* V2Ni2Rh (C2/m, No. 12): r²SCAN elastic constant C46 16.4 GPa
* ScCuSe2 (R-3m, No. 166): PBEsol lowest optical-branch frequency at the BZ center (negative for an imaginary mode) 56.18 cm-1
* CoAl6Si2 (P-62m, No. 189): r²SCAN r2SCAN resistivity of a square wire of width 8 nm at 300 K, including any spin-orbit correction 17.6 μΩ-cm, r2SCAN Drude scattering time τ of electrons at 300 K, including any SOC correction 15.7 fs, phonon contribution to the resistivity at 77 K from Ziman's formula with the r2SCAN functional and any spin-orbit coupling (SOC) correction 1.43 μΩ-cm, unscreened free-carrier plasma energy (r2SCAN meta-GGA, any SOC correction included) 5.13 eV, phonon-limited temperature coefficient of resistivity α (300 K) 0.388 % per K, maximum-to-minimum directional resistivity ratio from r2SCAN with any spin-orbit coupling correction 2.80
* NaZr2AsTe2 (R-3m), (0001) surface, ending in half a plane of Na over Te: r2SCAN+rVV10 vacuum work function 1.62 eV
* Mn3In2Sb3O14 (C2/m): r2SCAN+U and HSE06 (remark: has imaginary modes) clamped-ion dielectric permittivity ε(∞) 4.17, refractive index 2.04, optical anisotropy Δn 0.071, reflectivity below the band gap 0.117, electronic contribution to the polarizability 31.8 Å³ per formula unit, wavenumber of the highest-lying longitudinal polar phonon 834 cm-1
* SrAg2Sn2 (P4/nmm, No. 129): r²SCAN Ag 4d PDOS per atom integrated over occupied states 9.8, band center ε_4d − E_F of occupied Ag states -5.12 eV, Sn 5s PDOS per atom integrated over occupied states 1.6, band center ε_5s − E_F of occupied Sn states -7.26 eV, Sn 5p PDOS per atom integrated over occupied states 3.3, band center ε_5p − E_F of occupied Sn states -2.42 eV
* In6TeS2Se3, free-standing 2D crystal: r2SCAN+D3(BJ)-ATM+SOC (remark: doubtful) ionisation energy 5.94 eV
* CeCu2Pb2 (I4/mmm, No. 139): MS1 spin polarisation in the vicinity of the Fermi level 36.50 %, largest local magnetic moment (spin contribution) 0.988 Bohr magnetons
* CsLi6BiO6 (R-3m, No. 166): r²SCAN electric field gradient V_zz at Cs -5.41 ×10²¹ V/m², asymmetry parameter of the electric field gradient at Cs 0.00, modulus of the cesium nuclear quadrupole coupling e²Qq/h 0.449 MHz, highest NQR transition frequency for Cs 0.096 MHz, electric field gradient V_zz at Li 0.19 ×10²¹ V/m², asymmetry parameter of the electric field gradient at Li 0.28
* SrSn3Te4 (Cmmm, No. 65): r2SCAN+rVV10 distance to the convex hull 42 meV atom⁻¹, cohesive energy (E_coh) 3.48 eV atom⁻¹, calculated density 5.94 g cm⁻³, heat of formation with spin-orbit effects included -0.667 eV atom⁻¹
* FeBO3 (Pnma, No. 62): r2SCAN+U avg. on-site spring constant k of Fe 232 N/m, avg. on-site spring constant k of B 588 N/m, avg. on-site spring constant k of O 331 N/m
* InSe3 (P1, No. 1), free holes: r2SCAN + spin-orbit coupling (remark: The undoped crystal's own electrons and holes change the coefficient by 10 μV/K or more up to 10¹⁹ per cm³ at 900 K, and the second set's often at heavier doping and lower temperature too. Those values, of which some even have their sign reversed, hang on the gap, and on giving electrons and holes the same relaxation time. r2SCAN usually makes a gap too narrow. HSE06 gives these bands a gap of 1.38 eV) thermopower at 300 K for a doping level of 1e+18 cm⁻³ 623 uV/K, thermopower at 300 K for a doping level of 1e+19 cm⁻³ 426 uV/K, thermopower at 300 K for a doping level of 1e+20 cm⁻³ 237 uV/K, thermopower at 300 K for a doping level of 1e+21 cm⁻³ 62 uV/K
* NbNiB (Cmcm): r²SCAN rms displacement u_rms of Nb along [100] at T = 298 K 0.050 Å, u_rms(Nb) along b at 298 K 0.049 Å, square root of the c-axis mean-square displacement (MSD) of Nb at 298 K 0.049 Å, rms displacement u_rms of Ni along [100] at T = 298 K 0.084 Å, u_rms(Ni) along b at 298 K 0.059 Å, square root of the c-axis mean-square displacement (MSD) of Ni at 298 K 0.088 Å
* Fe3PdP4 (Pm, No. 6): r²SCAN plasma frequency ω_p 2.59 eV, r.m.s. Fermi speed 4.32 ×10⁵ m/s, product of electrical resistivity ρ and carrier mean free path λ 32.6 ×10⁻¹⁶ Ω m², smallest principal plasma frequency 1.93 eV, maximum plasma frequency 3.05 eV, best-axis ρλ 21.7 ×10⁻¹⁶ Ω m²
* 3C-AlN, temperature: 300: Boltzmann equation in the hybrid HSE06 Tr(κ_ph)/3 at 300 K at the HSE06 level 313.6 W/m·K, HSE06-BTE phonon thermal conductivity at 300 K, minimised over all directions 313.65 W/m·K, ratio of maximum to minimum directional lattice thermal conductivity at 300 K from the Boltzmann transport equation with HSE06 1.00, mean relative phonon linewidth at 300 K (BTE, HSE06) 0.18 %, relative coherence contribution to the lattice thermal conductivity at 300 K (BTE, HSE06) 0.57 %; vs expt.: AlN (phase not stated): thermal conductivity 258 W/(m K) (ceramic, 293 K, sintered 24 h at 1800 C with Y2O3, grain boundary phase eliminated, laser flash)
* CuGaTeSe (Cc, No. 9), at 600 K: r2SCAN+rVV10 phonon frequency below which 50% of the heat is carried 34 cm-1, phonon frequency below which 90% of the heat is carried 77 cm-1
* Y3CuSnS7 (P6_3, No. 173), free holes: HSE06 + spin-orbit coupling thermopower at 900 K for a doping level of 1e+18 cm⁻³ 704 uV/K, thermopower at 900 K for a doping level of 1e+19 cm⁻³ 506 uV/K, thermopower at 900 K for a doping level of 1e+20 cm⁻³ 309 uV/K, thermopower at 900 K for a doping level of 1e+21 cm⁻³ 123 uV/K
* Cs2PtGe2 (P-1, No. 2), (010) facet: r2SCAN+rVV10 vacuum work function 1.48 eV
* CdBe2Se3 (Fdd2): HSE06 calculated E_g^dir 3.34 eV, calculated E_g (with SOC) 3.24 eV
* C6H15ClN2S (P-1, No. 2): r2SCAN+rVV10 nearest-neighbour H–N distance 1.03 Å, nearest-neighbour C–H distance 1.09 Å, nearest-neighbour C–N distance 1.33 Å, nearest-neighbour C–S distance 1.68 Å, nearest-neighbour H–Cl distance 1.99 Å
* SrRhAl5 (P4/mmm): r²SCAN electric field gradient V_zz at Sr 0.85 ×10²¹ V/m², asymmetry parameter of the electric field gradient at Sr 0.00, modulus of the strontium nuclear quadrupole coupling e²Qq/h 6.28 MHz, highest NQR transition frequency for Sr 1.05 MHz, electric field gradient V_zz at Rh -1.58 ×10²¹ V/m², asymmetry parameter of the electric field gradient at Rh 0.00
* HfSnS3Te (P3m1, No. 156): SCAN+rVV10 heat of formation -0.98 eV atom⁻¹
* hcp Ru (P63/mmc), +0.8% biaxial strain in the (0001) plane: PBEsol mean density of states in a window of roughly ±0.2 eV centred on E_F 0.780 states/eV per atom, avg. Fermi velocity v_F 6.935 10⁵ m/s, ΔE vs. the undeformed cell 3.703 meV atom⁻¹, mean in-plane stress σ_∥ (positive = tensile) 5.341 GPa
* Ge3O4 (P4_2/mbc, No. 135), at 600 K: r²SCAN Λ_median of heat-carrying phonons 33 nm, median phonon group velocity (heat-carrying modes) 2.9 km s⁻¹, median phonon scattering time for heat-carrying modes 12 ps